Crystal  Space group  Theory  V/N [Å^3/atom]
cobalt zinc silicide (Co2Zn3Si)  Fd-3m, cubic  DFT (r2SCAN)  12.2